DFT results

HoIr (Pm-3m) by LAK (remark: 4f moments left out) -> local spin moment on Ir 0.56 Bohr magnetons